First-principles data

compound, space group, functional, result
HfPd5As, P4/mmm, r²SCAN, interband part of Im ε(ω) at a photon energy of 0.5 eV 25; interband part of Im ε(ω) at a photon energy of 0.75 eV 29; interband part of Im ε(ω) at a photon energy of 1 eV 19; interband part of Im ε(ω) at a photon energy of 1.25 eV 23; interband part of Im ε(ω) at a photon energy of 1.5 eV 29; interband part of Im ε(ω) at a photon energy of 2 eV 27
BaAu5Ga3, Cmcm, r²SCAN, interband part of Im ε(ω) at a photon energy of 3 eV 8.4; interband part of Im ε(ω) at a photon energy of 5 eV 5.5
TiRhZn, "P-3m1, trigonal", r²SCAN, interband part of Im ε(ω) at a photon energy of 3 eV 17; interband part of Im ε(ω) at a photon energy of 5 eV 11
Y2MnIr3, "R-3m, rhombohedral", r²SCAN, interband part of Im ε(ω) at a photon energy of 3 eV 15; interband part of Im ε(ω) at a photon energy of 5 eV 8.0
ScZr2NiAg2Al3, Amm2, r²SCAN, interband part of Im ε(ω) at a photon energy of 0.5 eV 60; interband part of Im ε(ω) at a photon energy of 0.75 eV 42; interband part of Im ε(ω) at a photon energy of 1 eV 37; interband part of Im ε(ω) at a photon energy of 1.25 eV 31; interband part of Im ε(ω) at a photon energy of 1.5 eV 23; interband part of Im ε(ω) at a photon energy of 2 eV 18
ScAu, "P21/m, monoclinic", r²SCAN, interband part of Im ε(ω) at a photon energy of 3 eV 9.0; interband part of Im ε(ω) at a photon energy of 5 eV 6.4
YCu2Zn2, "I4/mmm, tetragonal", r²SCAN, interband part of Im ε(ω) at a photon energy of 3 eV 6.5; interband part of Im ε(ω) at a photon energy of 5 eV 5.6
Y8GeSe3S3, "R-3m, rhombohedral", r²SCAN, interband part of Im ε(ω) at a photon energy of 3 eV 4.7; interband part of Im ε(ω) at a photon energy of 5 eV 6.3